{"compound": "V2O5 (vanadia)", "space_group": "C2/m", "method": "HSE06", "computed energy gap [eV]": 3.1, "expt.": "V2O5 (Pmmn): band gap 2.1 eV"}
{"compound": "Y3Au3Sb4", "space_group": "I-43d", "method": "r²SCAN", "mean force-constant self-term for Y [N/m]": 80, "mean force-constant self-term for Au [N/m]": 110, "mean force-constant self-term for Sb [N/m]": 113}
{"compound": "Al5Pd3Ru3Sn", "space_group": "Cmm2", "system": "under biaxial strain of -0.5% in the (001) plane", "method": "PBEsol+DMFT", "maximum PM-phase persistent d-shell moment [Bohr magnetons]": 0.038, "max. d-shell μ_inst [Bohr magnetons]": 1.367, "m*/m_band": 1.049}
{"compound": "Cu2F8Pd", "space_group": "P2_1/c", "method": "r2SCAN+U", "volume [Å³ per atom]": 12}
{"compound": "NaFe3Al6Si6O21(BO3)3F", "space_group": "R3m", "method": "r2SCAN+U", "average Bader volume of F [Å^3]": 13.8}
{"compound": "Ta4Zr3", "space_group": "I4/mmm", "method": "r²SCAN", "average partial charge on zirconium by Bader partitioning [e]": 0.67, "average partial charge on tantalum by Bader partitioning [e]": -0.50}
{"compound": "As2MoTi", "space_group": "P-3m1", "method": "r²SCAN", "EFG tensor eigenvalue V_zz for Ti [×10²¹ V/m²]": -0.90, "electric field gradient asymmetry η at the titanium nucleus": 0.00, "magnitude of C_Q(Ti) [MHz]": 5.35, "highest nuclear quadrupole resonance frequency of titanium [MHz]": 1.15, "EFG tensor eigenvalue V_zz for Mo [×10²¹ V/m²]": -4.78, "electric field gradient asymmetry η at the molybdenum nucleus": 0.00}
{"compound": "AlNiPdPt", "space_group": "Pmmm", "method": "r²SCAN", "stiffness matrix element C44 [GPa]": 116, "stiffness matrix element C55 [GPa]": 121, "stiffness matrix element C66 [GPa]": 120}
{"compound": "Cl7Cu2Rb3", "space_group": "Ccce", "system": "(001) face, top layer 2 Cl, then Rb3Cu2Cl3, from the bulk band edges", "method": "r2SCAN+rVV10", "CBM depth below vacuum [eV]": 5.9}
{"compound": "TiTa2Nb6", "space_group": "C2/m", "method": "r²SCAN", "L* (CIELAB colour)": 76, "a* coordinate in CIELAB color space": 4, "CIE 1976 b* coordinate": -2, "CIELAB chroma C*": 4}
{"compound": "Sb2SSe2", "system": "sheet, two layers, parallel, Se over S", "method": "MGGAC", "computed energy gap [eV]": 0.7}
{"compound": "Ba7O21Ta4Ti2", "space_group": "R-3m", "method": "r²SCAN", "electronic dielectric constant": 4.57, "ionic contribution to the dielectric constant": 32.9, "RI": 2.14, "optical birefringence": 0.126, "normal-incidence reflectivity from ε_∞": 0.131, "electronic dipole polarizability [Å³ per formula unit]": 61.9}
{"compound": "MgRb2Te4U", "space_group": "P2/m", "method": "HSE06", "computed minimum direct band gap [eV]": 1.95}
{"compound": "glassy Sr0.37Al0.35Si0.28O1.455", "method": "r²SCAN", "remark": "a learned potential made the glass", "static dielectric constant ε_0": 8.922}
{"compound": "CrLi4S8U3", "space_group": "C2/m", "method": "r²SCAN", "average Bader volume of Li [Å^3]": 3.9, "average Bader volume of Cr [Å^3]": 12.6, "average Bader volume of U [Å^3]": 20.1, "average Bader volume of S [Å^3]": 29.5}
{"compound": "PScSe3", "space_group": "R-3", "method": "r2SCAN+rVV10", "real part of the dielectric function at 633 nm": 6.0, "imaginary dielectric function ε_2(633 nm)": 1.0}